r2SCAN predicts that HfPdAl (Pnma) has an electrons per atom (filled shells, Hf 5d) of 2.9, a band centre from the Fermi level (filled shells, Hf 5d) of -2.38 eV, an electrons per atom (filled shells, Pd 4d) of 9.2, a band centre from the Fermi level (filled shells, Pd 4d) of -4.30 eV, an electrons per atom (filled shells, Al 3p) of 2.4 and a band centre from the Fermi level (filled shells, Al 3p) of -3.05 eV.
r2SCAN predicts that LaY (Pmmn) has an electrons per atom (filled shells, La 5d) of 2.4, a band centre from the Fermi level (filled shells, La 5d) of -0.99 eV, an electrons per atom (filled shells, La 4f) of 0.1, a band centre from the Fermi level (filled shells, La 4f) of -0.53 eV, an electrons per atom (filled shells, Y 4d) of 1.9 and a band centre from the Fermi level (filled shells, Y 4d) of -0.87 eV.